DFT results

Q: What does PBEsol give for cubic K2Te (Fm-3m, no. 225)?
A: The cell volume (12 atoms) is 531.4 Å³ and the volume per atom is 44.28 Å³.

Task: estimate the PET-MAD-S 1.6 (machine-learned potential) result for tetragonal Rb2NbSeBr4Cl (I4mm, no. 107).
Answer: cell volume V (Z = 2) 573.8 Å³

Task: estimate the PBEsol result for tetragonal Be2CuInTe4 (I-42m, no. 121).
Answer: cell volume V 411.9 Å³ and number of atoms in the cell 16

Q: What does HSE06+D3 give for rhombohedral Cd2SBr2 (R-3m, no. 166)?
A: The conventional cell volume (hexagonal axes, 15 atoms) is 363.9 Å³.

Task: estimate the HSEsol result for tetragonal KCuWS4 (I-4, no. 82).
Answer: conventional cell volume 343.4 Å³ and number of formula units Z 2

Q: What does HSE06 give for monoclinic Cu3Si2AsSe4 (Cm, no. 8)?
A: The cell volume (20 atoms) is 419.2 Å³.

Q: What does r2SCAN give for orthorhombic DyPtAu (Pnma, no. 62)?
A: The unit cell volume (12 atoms) is 243.5 Å³ and the volume per atom is 20.29 Å³.

Task: estimate the PBEsol result for tetragonal NpOS (P4/nmm, no. 129).
Answer: unit cell volume 92.40 Å³ and number of atoms in the cell 6

Q: What does r2SCAN give for zinc-blende GeSi (F-43m)?
A: The unit-cell volume is 170.5 Å³ and the number of formula units Z is 4.

Task: estimate the PBEsol result for rhombohedral GaCoF6 (R-3, no. 148).
Answer: volume of the conventional unit cell (hexagonal axes, Z = 3) 285.5 Å³

Q: What does r2SCAN give for orthorhombic MgPtGe (Pnma, no. 62)?
A: The volume of the conventional unit cell (Z = 4) is 206.2 Å³ and the volume per atom is 17.18 Å³.

Task: estimate the LDA result for KTlS (P21/m).
Answer: cell volume V 173.7 Å³ and number of atoms in the cell 6

Q: What does MACE-MPA-0 (machine-learned potential) give for tetragonal Rh4Co5 (I4/mmm, no. 139)?
A: The unit cell volume is 227.8 Å³ and the number of atoms in the cell is 18.

Task: estimate the vdW-DF-cx result for hexagonal NbWSe4 (P-6m2, no. 187).
Answer: unit cell volume (Z = 1) 124.7 Å³ and volume per atom 20.79 Å³

Task: estimate the r2SCAN result for triclinic Zr7O13(TeO3) (P1, no. 1).
Answer: volume of the unit cell 279.1 Å³, number of atoms in the cell 24 and volume per atom 11.63 Å³

Task: estimate the HSE06 result for Li2Ba7Sn2P12O40 (P-1).
Answer: volume of the unit cell 940.0 Å³ and number of formula units Z 1

Q: What does r2SCAN+rVV10 give for tetragonal Pd2PtHg5Te (P-4m2, no. 115)?
A: The conventional cell volume is 397.8 Å³ and the number of atoms in the cell is 18.

Task: estimate the PBEsol result for tetragonal SrRhFeB2 (I-4m2, no. 119).
Answer: unit-cell volume 148.7 Å³ and number of formula units Z 2

Q: What does PBEsol give for orthorhombic Sc2YN3 (Pmmn, no. 59)?
A: The cell volume V (Z = 2) is 146.9 Å³ and the volume per atom is 12.24 Å³.

Q: What does PBEsol give for tetragonal HfZr2Ni (P4/mmm, no. 123)?
A: The unit-cell volume (4 atoms) is 74.84 Å³.

Q: What does r2SCAN give for rhombohedral Ga4AlN4P (R3m, no. 160)?
A: The volume of the conventional unit cell (hexagonal axes) is 382.9 Å³ and the number of formula units Z is 3.

Task: estimate the PBE result for cubic SnSe2 (Fd-3m, no. 227).
Answer: unit cell volume 1353 Å³ and number of atoms in the cell 48

Task: estimate the PBEsol result for cubic TiPd2In (Fm-3m, no. 225).
Answer: unit cell volume (16 atoms) 257.4 Å³

Q: What does PBEsol give for cubic Ag6SbAsO8 (P23, no. 195)?
A: The unit cell volume is 232.7 Å³ and the number of formula units Z is 1.